Calculated properties

With r²SCAN, we obtain for ThSiC2 [P212121] a unit cell volume of 224.2 Å³, a number of atoms in the cell of 16 and a volume per atom of 14.01 Å³.
Calculations on TiZrGe [Cmcm] with RPBE yield a unit cell volume (Z = 4) of 227.2 Å³.
With rVV10, we obtain for ordered WS1.5Te0.5 [Pm] a unit cell volume of 124.7 Å³ and a number of atoms in the cell of 6.
With PBE, we obtain for Ge5Si9 [R3m] a unit cell volume (hexagonal axes) of 902.3 Å³ and a number of formula units Z of 3.
With HSE06, we obtain for Li2MgCdBi2 [P-4m2] a unit cell volume of 157.5 Å³, a number of formula units Z of 1 and a volume per atom of 26.24 Å³.
Calculations on WRu2Si [P4/mmm] with MACE-MPA-0 (machine-learned potential) yield a unit cell volume of 54.71 Å³ and a number of formula units Z of 1.
Calculations on Mg2CuAl [P63/mmc] with MS-PBEl yield a unit cell volume (8 atoms) of 141.4 Å³ and a volume per atom of 17.67 Å³.
With PET-OMAD-S (machine-learned potential), we obtain for lanthanum silver oxysulfide [P4/nmm] a unit cell volume of 146.8 Å³ and a number of formula units Z of 2.